{"formula": "BaMg2Sn4", "sg": "#71", "xc": "DFT (r2SCAN)", "imaginary part of the interband dielectric function at 3 eV": 19, "imaginary part of the interband dielectric function at 5 eV": 4.6}
{"formula": "4H-SiC", "case": "Ti–N defect pair (TiSi–NC)", "xc": "hybrid DFT (HSE06)", "remark": "shallow levels aren't counted", "highest thermodynamically stable charge state [e]": 1, "lowest stable charge state [e]": 0}
{"formula": "Ta4FeAs", "sg": "#124", "xc": "DFT (r2SCAN)", "electronic DOS at the Fermi energy [per eV per atom]": 0.62}
{"formula": "TlCeAgS3", "sg": "Cmcm", "xc": "r²SCAN+rVV10", "electric field gradient (EFG) Vzz at thallium nuclei [×10²¹ V/m²]": -5.02, "asymmetry parameter of the electric field gradient at Tl": 0.63, "electric field gradient (EFG) Vzz at silver nuclei [×10²¹ V/m²]": -6.13, "asymmetry parameter of the electric field gradient at Ag": 0.07}
{"formula": "Nb24As24Te24F", "sg": "#69", "case": "no spin", "xc": "DFT (r2SCAN)", "E_form [eV per atom]": -0.51}
{"formula": "Cu2CdGeTe3S", "sg": "#8", "case": "holes", "xc": "r²SCAN + spin-orbit coupling", "remark": "The undoped crystal's own electrons and holes change the coefficient by 10 μV/K or more up to 10¹⁸ per cm³ at 300 K, up to 10¹⁹ at 600 K and up to 10²⁰ at 900 K, and the second set's often at heavier doping and lower temperature too. Those values, of which some even have their sign reversed, hang on the gap, and on giving electrons and holes the same relaxation time. r2SCAN usually makes a gap too narrow. HSE06 gives these bands a gap of 0.66 eV", "Seebeck coefficient at 900 K and a carrier concentration of 1e+18 cm⁻³ [μV/K]": -47, "Seebeck coefficient at 900 K and a carrier concentration of 1e+19 cm⁻³ [μV/K]": 23, "Seebeck coefficient at 900 K and a carrier concentration of 1e+20 cm⁻³ [μV/K]": 218, "Seebeck coefficient at 900 K and a carrier concentration of 1e+21 cm⁻³ [μV/K]": 125}
{"formula": "AgCuPu2O8", "sg": "#2", "xc": "r²SCAN+U", "absolute local spin moment on Ag including SOC [μB]": 0.34, "absolute local spin moment on Cu including SOC [μB]": 0.61, "absolute local spin moment on Pu including SOC [μB]": 1.83, "absolute local spin moment on O including SOC [μB]": 0.10}
{"formula": "TlCdCl3", "sg": "#62", "case": "holes", "xc": "HSE06 + spin-orbit coupling", "Seebeck coefficient at 600 K and a carrier concentration of 1e+18 cm⁻³ [μV/K]": 651, "Seebeck coefficient at 600 K and a carrier concentration of 1e+19 cm⁻³ [μV/K]": 453, "Seebeck coefficient at 600 K and a carrier concentration of 1e+20 cm⁻³ [μV/K]": 255, "Seebeck coefficient at 600 K and a carrier concentration of 1e+21 cm⁻³ [μV/K]": 71}
{"formula": "MgGa2GeO6", "sg": "#15", "case": "at 300 K", "xc": "DFT (r2SCAN)", "median mean free path of heat-carrying phonons [nm]": 36, "median heat-carrier speed [km/s]": 3.4, "τ_median of heat-conducting phonons [ps]": 8.6}
{"formula": "Y4ScAl5", "sg": "P4/mmm", "xc": "DFT (r2SCAN)", "ωp [eV]": 3.36, "√⟨v_F²⟩ [×10⁵ m/s]": 5.20, "ρ0λ product [×10⁻¹⁶ Ω m²]": 24.3, "ωp,min [eV]": 2.83, "maximum Drude plasma frequency [eV]": 3.59, "resistivity × MFP along the best axis [×10⁻¹⁶ Ω m²]": 21.4}
{"formula": "BaPd2P4", "sg": "I4/mmm", "xc": "DFT (r2SCAN)", "intrinsic resistivity at 300 K [micro-ohm cm]": 48.0}
{"formula": "Rb3AuI2", "sg": "#71", "xc": "hybrid DFT (HSE06)", "lowest optical phonon frequency at Γ (imaginary shown as negative) [cm-1]": 32.24}